{"compound": "Hf-Al-Ti-O glass (cation ratio Hf:Al:Ti = 53:39:8)", "method": "r2SCAN+rVV10", "remark": "a learned potential made the glass; this method failed its lab check; its conductivities tend to be low", "thermal conductivity at 100 K from Allen-Feldman theory [W/m-K]": 0.375, "thermal conductivity at 150 K from Allen-Feldman theory [W/m-K]": 0.557, "thermal conductivity at 200 K from Allen-Feldman theory [W/m-K]": 0.704, "thermal conductivity at 250 K from Allen-Feldman theory [W/m-K]": 0.817, "thermal conductivity at 400 K from Allen-Feldman theory [W/m-K]": 1.01, "thermal conductivity at 500 K from Allen-Feldman theory [W/m-K]": 1.07}
{"compound": "amorphous Si86Zr14 oxynitride with 56% N", "method": "r2SCAN+rVV10", "remark": "a learned potential made the glass; this method failed its lab check; its conductivities tend to be low", "thermal conductivity at 600 K from Allen-Feldman theory [W/m-K]": 1.27}
{"compound": "Ti-Hf-W-Ta-O glass (cation ratio Ti:Hf:W:Ta = 45:31:15:9)", "method": "r2SCAN+rVV10", "remark": "a learned potential made the glass; this method failed its lab check; its conductivities tend to be low", "thermal conductivity at 100 K from Allen-Feldman theory [W/m-K]": 0.383, "thermal conductivity at 150 K from Allen-Feldman theory [W/m-K]": 0.536, "thermal conductivity at 200 K from Allen-Feldman theory [W/m-K]": 0.650, "thermal conductivity at 250 K from Allen-Feldman theory [W/m-K]": 0.735, "thermal conductivity at 400 K from Allen-Feldman theory [W/m-K]": 0.881, "thermal conductivity at 500 K from Allen-Feldman theory [W/m-K]": 0.929}
{"compound": "Sn-Zn-In-Ge-O glass (cation ratio Sn:Zn:In:Ge = 47:39:8:6)", "method": "r2SCAN+rVV10", "remark": "a learned potential made the glass; this method failed its lab check; its conductivities tend to be low", "thermal conductivity at 600 K from Allen-Feldman theory [W/m-K]": 0.910}
{"compound": "amorphous Sn72W18Si10 oxide", "method": "r2SCAN+rVV10", "remark": "a learned potential made the glass; this method failed its lab check; its conductivities tend to be low", "thermal conductivity at 100 K from Allen-Feldman theory [W/m-K]": 0.362, "thermal conductivity at 150 K from Allen-Feldman theory [W/m-K]": 0.474, "thermal conductivity at 200 K from Allen-Feldman theory [W/m-K]": 0.549, "thermal conductivity at 250 K from Allen-Feldman theory [W/m-K]": 0.602, "thermal conductivity at 400 K from Allen-Feldman theory [W/m-K]": 0.687, "thermal conductivity at 500 K from Allen-Feldman theory [W/m-K]": 0.714}
{"compound": "amorphous Zn55In37Sn8 oxide", "method": "r2SCAN+rVV10", "remark": "a learned potential made the glass; this method failed its lab check; its conductivities tend to be low", "thermal conductivity at 100 K from Allen-Feldman theory [W/m-K]": 0.452, "thermal conductivity at 150 K from Allen-Feldman theory [W/m-K]": 0.584, "thermal conductivity at 200 K from Allen-Feldman theory [W/m-K]": 0.673, "thermal conductivity at 250 K from Allen-Feldman theory [W/m-K]": 0.733, "thermal conductivity at 400 K from Allen-Feldman theory [W/m-K]": 0.823, "thermal conductivity at 500 K from Allen-Feldman theory [W/m-K]": 0.849}
{"compound": "silicon-selenium glass (5 at.% Si and 95 at.% Se)", "method": "r2SCAN+rVV10", "remark": "a learned potential made the glass; this method failed its lab check; its conductivities tend to be low", "thermal conductivity at 600 K from Allen-Feldman theory [W/m-K]": 0.132}
{"compound": "Si₀.₂₄₇C₀.₇₅₃:H glass (7 at.% H, 2.629 g/cm3)", "method": "r2SCAN+rVV10", "remark": "a learned potential made the glass; this method failed its lab check; its conductivities tend to be low", "thermal conductivity at 100 K from Allen-Feldman theory [W/m-K]": 0.404, "thermal conductivity at 150 K from Allen-Feldman theory [W/m-K]": 0.658, "thermal conductivity at 200 K from Allen-Feldman theory [W/m-K]": 0.862, "thermal conductivity at 250 K from Allen-Feldman theory [W/m-K]": 1.02, "thermal conductivity at 400 K from Allen-Feldman theory [W/m-K]": 1.30, "thermal conductivity at 500 K from Allen-Feldman theory [W/m-K]": 1.40}
{"compound": "Al-Zr-Si-O glass (cation ratio Al:Zr:Si = 38:35:27)", "method": "r2SCAN+rVV10", "remark": "a learned potential made the glass; this method failed its lab check; its conductivities tend to be low", "thermal conductivity at 600 K from Allen-Feldman theory [W/m-K]": 1.14}
{"compound": "Zr-Mg-O glass (cation ratio Zr:Mg = 60:40)", "method": "r2SCAN+rVV10", "remark": "a learned potential made the glass; this method failed its lab check; its conductivities tend to be low", "thermal conductivity at 600 K from Allen-Feldman theory [W/m-K]": 1.29}
{"compound": "Si₀.₃₅₅C₀.₆₄₅:H glass (38 at.% H, 1.772 g/cm3)", "method": "r2SCAN+rVV10", "remark": "a learned potential made the glass; this method failed its lab check; its conductivities tend to be low", "thermal conductivity at 100 K from Allen-Feldman theory [W/m-K]": 0.264, "thermal conductivity at 150 K from Allen-Feldman theory [W/m-K]": 0.388, "thermal conductivity at 200 K from Allen-Feldman theory [W/m-K]": 0.477, "thermal conductivity at 250 K from Allen-Feldman theory [W/m-K]": 0.542, "thermal conductivity at 400 K from Allen-Feldman theory [W/m-K]": 0.652, "thermal conductivity at 500 K from Allen-Feldman theory [W/m-K]": 0.688}
{"compound": "Zr₃₂.₉Al₃.₇O₄₇.₆N₁₅.₉ glass", "method": "r2SCAN+rVV10", "remark": "a learned potential made the glass; this method failed its lab check; its conductivities tend to be low", "thermal conductivity at 600 K from Allen-Feldman theory [W/m-K]": 1.20}